Calculated properties

W2AmFrO8 (space group P-1, No. 2) | r2SCAN+U | unit cell volume (Z = 2) 349.7 Å³
Nd12NaTe14 (space group Pmm2, No. 25) | r2SCAN+rVV10 | cell volume (Z = 1) 904.2 Å³
IrHf2 (space group I4/mcm, No. 140) | MACE-MPA-0 (machine-learned potential) | unit cell volume 238.4 Å³ | number of formula units Z 4
RbNiF3 (rubidium nickel trifluoride) (space group P63/mmc, No. 194) | r2SCAN+U | unit cell volume 289.6 Å³ | number of formula units Z 4 | volume per atom 14.48 Å³
Hf5ZrAlAs2 (space group Amm2) | HSE06 | cell volume (18 atoms) 353.9 Å³ | volume per atom 19.66 Å³
TiLiKN2 (space group C2/m, No. 12) | r²SCAN | volume of the conventional unit cell (20 atoms) 291.0 Å³
Pt3Ti (space group Pmmn, No. 59) | r²SCAN | cell volume V (Z = 2) 121.2 Å³
MgCaH2N2 (space group Pnnm, No. 58) | PBEsol | unit-cell volume 111.5 Å³ | number of atoms in the cell 12
tetragonal AuCsBr3 | PBE0 | unit-cell volume (Z = 4) 742.6 Å³
NiNbB (space group Cmcm, No. 63) | r²SCAN | unit cell volume 133.1 Å³ | number of atoms in the cell 12
α-plumbic oxide | r²SCAN | conventional cell volume 164.4 Å³ | number of formula units Z 4
Pt2AgGa2 (space group P4/mbm) | PET-MAD-S 1.6 (machine-learned potential) | unit cell volume 158.1 Å³ | number of atoms in the cell 10